Computed values

When monoclinic barium bismuthate in C2/m is calculated with r²SCAN, the conventional cell volume (20 atoms) is 331.4 Å³. When Au₂Zn₃Ga₃ intermetallic in R32 is calculated with GGA-PBEsol, the unit-cell volume (hexagonal axes) is 376.8 Å³ and the number of formula units Z is 3. We ran r2SCAN+U on CrNbOF₅ in P1 and found that its volume of the unit cell (Z = 1) is 122.1 Å³. We ran r²SCAN on the potassium strontium bismuth oxide KSrBi₂O₆ in P2₁/m and found that its volume of the unit cell is 301.2 Å³, its number of formula units Z is 2 and its volume per atom is 15.06 Å³. We ran r2SCAN+rVV10+SOC on CdAsS₂Br in C2/m and found that its volume of the unit cell (Z = 4) is 466.7 Å³ and its volume per atom is 23.33 Å³. We ran GGA-PBEsol on Sr₄Ni₂Pt₆Si₃Ge₅ in Fmm2 and found that its cell volume V is 1467 Å³ and its number of formula units Z is 4. When Ba₂Sn intermetallic in Pnma is calculated with vdW-DF3-opt2, the unit cell volume is 505.9 Å³, the number of atoms in the cell is 12 and the volume per atom is 42.16 Å³. When the zirconium gallium phosphide Zr₆GaP₂ in P6̄2m is calculated with r²SCAN, the unit cell volume is 174.2 Å³, the number of atoms in the cell is 9 and the volume per atom is 19.36 Å³. When Pb2HfTiO6 in Fm-3m is calculated with MACE-MPA-0 (machine-learned potential), the volume of the conventional unit cell is 536.8 Å³ and the number of formula units Z is 4. When the potassium lithium bismuth oxide KLiBi₂O₆ in R32 is calculated with SevenNet-l3i5 (machine-learned potential), the unit cell volume (hexagonal axes, 30 atoms) is 426.6 Å³. When Y8In2Ga in C2/m is calculated with r²SCAN, the volume of the conventional unit cell (22 atoms) is 640.2 Å³. When rock salt scandium nitride in Fm3̄m is calculated with WC, the unit cell volume is 89.77 Å³, the number of formula units Z is 4 and the volume per atom is 11.22 Å³. We ran PET-MAD-S 1.6 (machine-learned potential) on HgScAlSe₂Te₂ in C2 and found that its unit cell volume is 440.3 Å³ and its number of formula units Z is 2. When Hg3Zn3S5Se in P3m1 is calculated with Stillinger-Weber (force field), the unit cell volume (12 atoms) is 273.4 Å³. When europium oxyfluoride in R3̄m is calculated with GGA-PBEsol, the volume of the conventional unit cell (hexagonal axes) is 249.0 Å³ and the number of atoms in the cell is 18. We ran PET-OMat-S (machine-learned potential) on the cobalt nickel silicide Co₂NiSi₆ in P3̄m1 and found that its unit cell volume (9 atoms) is 116.0 Å³ and its volume per atom is 12.89 Å³.